First-principles data

We ran r2SCAN+U on Ba2Pr2Co4O11 in P2/m and found that its DOS(E_F) is 0.11 per eV per atom.
When Ca2RhNbO6 in P21/c, monoclinic is calculated with r²SCAN, the n(Rh 4d) per atom summed over filled states is 7.2, the VBM-referenced center of mass of the occupied Rh 4d partial DOS is -2.44 eV, the n(Nb 4d) per atom summed over filled states is 2.6, the VBM-referenced center of mass of the occupied Nb 4d partial DOS is -5.03 eV, the n(O 2p) per atom summed over filled states is 5.0 and the VBM-referenced center of mass of the occupied O 2p partial DOS is -3.70 eV.
When the tetragonal YSi2(001)/Ru(10-11) interface, fit 4 is calculated with r2SCAN+rVV10, the ideal work of separation is 4.58 J/m², the smallest cross-interface atomic separation is 2.26 angstrom and the Φ(YSi2) − Φ(Ru) is -0.519 eV.
When o-yttrium manganite is calculated with r2SCAN+U, the electric field gradient V_zz at Y is -6.65 ×10²¹ V/m², the EFG asymmetry parameter η at the Y site is 0.02, the electric field gradient V_zz at Mn is -0.98 ×10²¹ V/m², the EFG asymmetry parameter η at the Mn site is 0.52, the magnitude of e²qQ/h at the Mn site is 7.79 MHz and the highest NQR transition frequency for Mn is 2.23 MHz.
We ran r²SCAN on Y5RuAu4 in P4/mmm and found that its reflectance at a wavelength of 450 nm is 35 %, its reflectance at a wavelength of 550 nm is 49 %, its reflectance at a wavelength of 633 nm is 50 % and its reflectance at a wavelength of 650 nm is 51 %.
When MnPd5Sn in P4/mmm, tetragonal is calculated with r²SCAN, the hyperbolic bandwidth is 0.00 eV and the average interband ε₂ between 800 and 2500 nm is 22.
We ran r²SCAN on Na2Pt(SeO3)2 in C2/m and found that its m*_h,b is 2.5 m_e.
When Lu6RuO12 in R-3 (at 300 K) is calculated with r²SCAN, the median phonon mean free path for heat conduction is 41 nm, the median speed of heat-carrying phonons is 2.6 km/s and the median relaxation time of heat-carrying phonons is 12 ps.
When HfCoGe in P-62m is calculated with r²SCAN, the V/N is 15 Å^3/atom.
When the (111) surface of Co in Fm-3m (6.0 Å film) is calculated with PBEsol+DMFT, the long-time d-shell moment in the paramagnet (maximum over sites) is 0.926 μB, the maximum equal-time d-shell moment is 1.672 μB and the mass enhancement factor is 2.476.
When BaCaAuTe3 in Cmcm, orthorhombic is calculated with r2SCAN+rVV10, the interband contribution to ε_2 at 0.5 eV is 17, the interband contribution to ε_2 at 0.75 eV is 12, the interband contribution to ε_2 at 1 eV is 9.7, the interband contribution to ε_2 at 1.25 eV is 5.1, the interband contribution to ε_2 at 1.5 eV is 2.5 and the interband contribution to ε_2 at 2 eV is 0.84.
When W2FePt in I4/mmm is calculated with r²SCAN, the ρλ along the worst axis is 22.5 ×10⁻¹⁶ Ω m².
When Cs4AuCuAs2 in C2/m, monoclinic (8 GPa) is calculated with PET-OMat-S (machine-learned potential), the V/N is 28 Å^3/atom.
We ran r2SCAN+rVV10 on Sr3Pd4Bi4 in Immm and found that its real part of the dielectric function at 633 nm is -2.1 and its imaginary dielectric function ε_2(633 nm) is 9.2.
We ran r²SCAN on a-Fe–Ni–B (64 at.% Fe, 10 at.% Ni and 26 at.% B) (remark: a learned potential made the glass; this method failed its lab check) and found that its κ_ph at 300 K is 0.91 W/mK.
When YZr3N4 in Cmmm, orthorhombic is calculated with r²SCAN, the DOS(E_F) is 0.29 per eV per atom.
When the Y2Pd2O7(110) surface in Fd-3m, cubic is calculated with r2SCAN+rVV10, the E_vac − E_VBM is 3.8 eV.
We ran r²SCAN on layered perovskite Rb2MgF4 and found that its mean on-site force constant Φ_ii of Rb is 53 N/m, its mean on-site force constant Φ_ii of Mg is 182 N/m and its mean on-site force constant Φ_ii of F is 81 N/m.
When electrons in CaS2O7 in P-1 is calculated with HSE06 with spin–orbit coupling, the thermopower S with 1e+18 carriers/cm³ at 600 K is -525 μV/K, the thermopower S with 1e+19 carriers/cm³ at 600 K is -328 μV/K and the thermopower S with 1e+20 carriers/cm³ at 600 K is -148 μV/K.
When Y8Ti5Tc3O28 in R-3m, rhombohedral is calculated with r2SCAN+U, the density ρ is 5.38 g cm⁻³ and the ΔE vs. competing phases is 1 meV per atom.
In the lab, Cu2ZnGeS4 (I-42m) shows a band gap of 2.25 eV (stannite, 300 K, direct). We ran vdW-DF-cx on stannite copper zinc germanium sulfide and found that its calculated energy band gap is 0.4 eV.
We ran r²SCAN on Mg4InSn4 in I4/m and found that its n(Sn 5p) per atom summed over filled states is 3.0 and its E_F-referenced center of mass of the occupied Sn 5p partial DOS is -2.82 eV.
When NdIr5 in P6/mmm, hexagonal is calculated with r²SCAN, the interband contribution to ε_2 at 0.5 eV is 147, the interband contribution to ε_2 at 0.75 eV is 88, the interband contribution to ε_2 at 1 eV is 55, the interband contribution to ε_2 at 1.25 eV is 47, the interband contribution to ε_2 at 1.5 eV is 35 and the interband contribution to ε_2 at 2 eV is 21.
When a boron–boron defect pair (B(Si)–B(Si)) in low quartz (silica) is calculated with HSE06 (remark: shallow levels aren't counted), the minimum stable charge is -2 e.
When titanium monoxide in P-6m2, hexagonal is calculated with r2SCAN+U, the 3d-projected local density of states at the Fermi level per eV per titanium atom is 0.030 and the 2p-projected local density of states at the Fermi level per eV per oxygen atom is 0.00.
When Ta2Nb5Ru in Pbam, orthorhombic is calculated with r²SCAN, the shortest Ta–Ru distance is 2.76 angstrom and the distance between nearest niobium atoms is 2.81 angstrom.
We ran r²SCAN on the BaSr5O6(010) surface in C2/m, monoclinic (5.5 Å thick film) and found that its surface electron affinity χ is 1.6 eV.
When Cs3Sb2I6Cl3 in P-3m1, trigonal is calculated with r2SCAN+rVV10, the shortest Sb–Cl distance is 2.86 angstrom, the shortest Sb–I distance is 2.87 angstrom, the shortest Cs–Cl distance is 3.79 angstrom and the shortest Cs–I distance is 3.99 angstrom.
We ran OFR2 on Li2SrCrO4 in I-42m and found that its V/N is 12 Å^3/atom.
When cubic BaVO3 is calculated with r²SCAN, the bulk modulus K is 187 GPa.
When MoCo8 in I4/mmm, tetragonal is calculated with r²SCAN, the CIELAB lightness L* is 83, the CIELAB a* is 1, the b* value is 1 and the chroma (C*_ab) is 2.
When Hf4AlN2 in Cmcm, orthorhombic is calculated with r²SCAN, the unscreened plasma frequency is 3.36 eV, the √⟨v_F²⟩ is 4.31 ×10⁵ m/s, the ρλ is 19.6 ×10⁻¹⁶ Ω m², the minimum plasma frequency is 2.30 eV, the maximum Drude plasma frequency is 4.64 eV and the resistivity–mean free path product along the best axis is 11.1 ×10⁻¹⁶ Ω m².